First-principles data

crystal & symmetry & method & remark & result \\
\hline
sylvanite (AgAuTe$_4$) & - & revPBE & - & cell volume 374.0 Å³; number of atoms in the cell 12; volume per atom 31.17 Å³ \\
Na$_3$PTe$_4$ & Pmn2$_1$ & r²SCAN & - & cell volume (Z = 2) 532.0 Å³ \\
Ca$_2$LaBiO$_6$ & R$\bar{3}$ & AM05 & - & cell volume (hexagonal axes, Z = 3) 473.5 Å³ \\
Ge2STe & R3m & PBEsol & - & cell volume (hexagonal axes) 270.8 Å³; number of atoms in the cell 12; volume per atom 22.57 Å³ \\
LaRhGe$_3$ & I4mm & PBEsol & - & cell volume (Z = 2) 194.3 Å³ \\
W & Fm-3m & GFN1-xTB (tight binding) & - & cell volume (4 atoms) 67.42 Å³; volume per atom 16.86 Å³ \\
InGaP$_2$O$_8$ & C2 & r²SCAN+rVV10 & - & cell volume 329.6 Å³; number of formula units Z 2; volume per atom 13.73 Å³ \\
Rb$_2$NbF$_4$ & I4/mmm & PET-MAD-S 1.6 (machine-learned potential) & - & cell volume 256.9 Å³; number of formula units Z 2 \\
Al$_8$SbAs$_7$ & F$\bar{4}$3m & r²SCANh & - & cell volume 1506 Å³; number of atoms in the cell 64 \\
Al$_2$CO & I$\bar{4}$2d & PBEsol & - & cell volume 179.5 Å³; number of atoms in the cell 16; volume per atom 11.22 Å³ \\
CdNiO$_2$ & R$\bar{3}$m & PBE & - & cell volume (hexagonal axes) 136.3 Å³; number of atoms in the cell 12 \\
C$_4$H$_9$PO$_4$S & Pc & r²SCAN+D4 & - & cell volume 407.9 Å³; number of atoms in the cell 38 \\
In$_3$N$_2$As & I4/mmm & PBEsol & - & cell volume 194.4 Å³; number of atoms in the cell 12 \\
Cu3N & Pm-3m & RPBE & - & cell volume 58.00 Å³; number of atoms in the cell 4; volume per atom 14.50 Å³ \\
Y$_2$ScInN$_4$ & Cmmm & PBEsol & - & cell volume (16 atoms) 210.9 Å³ \\
SrPdAu$_4$ & F$\bar{4}$3m & HISS+SOC & - & cell volume (Z = 4) 479.9 Å³ \\
rutile (TiO$_2$) & - & WC & - & cell volume (Z = 2) 62.35 Å³; volume per atom 10.39 Å³ \\
SrPS$_4$ & P$\bar{1}$ & r²SCAN+rVV10 & - & cell volume 297.5 Å³; number of formula units Z 2 \\
HfRu$_3$B & Pm$\bar{3}$m & r²SCAN & - & cell volume 68.45 Å³; number of atoms in the cell 5 \\
Y$_2$Se$_3$ & C2/c & PBEsol & - & cell volume 556.0 Å³; number of formula units Z 4 \\
RbCuF6 & R-3 & r²SCAN & doubtful: two programs disagree under PBEsol & cell volume (hexagonal axes) 351.3 Å³; number of atoms in the cell 24 \\
beta-Si$_3$N$_4$ & - & GFN1-xTB (tight binding) & - & cell volume 158.6 Å³; number of formula units Z 2 \\
Lu$_8$Si$_5$C & I$\bar{4}$ & HSE06 & - & cell volume (Z = 2) 603.4 Å³ \\
Ag$_2$Al$_2$SeS$_3$ & C2 & LDA & - & cell volume 334.3 Å³; number of atoms in the cell 16 \\
Cu$_2$SnS$_3$ & Cmc2$_1$ & r²SCAN & - & cell volume 480.0 Å³; number of atoms in the cell 24 \\
In$_4$S$_5$Te & C2/m & PET-OMAD-S (machine-learned potential) & - & cell volume 482.5 Å³; number of formula units Z 2 \\
MgCdS$_2$ & R3m & LDA & - & cell volume (hexagonal axes) 275.7 Å³; number of formula units Z 3 \\
CSiO$_4$ & Imm2 & r²SCAN & - & cell volume (Z = 4) 295.5 Å³ \\
scheelite-type SrZnF$_4$ & - & HSE06 & - & cell volume (Z = 4) 352.8 Å³; volume per atom 14.70 Å³ \\
InAl3PSb3 & R3m & LDA & - & cell volume (hexagonal axes) 667.7 Å³; number of atoms in the cell 24 \\
ScSb5Se6Te3 & Cm & rVV10 & - & cell volume (30 atoms) 885.9 Å³ \\
La$_2$FeGe$_2$ & C2/m & r²SCAN & - & cell volume 478.0 Å³; number of atoms in the cell 20 \\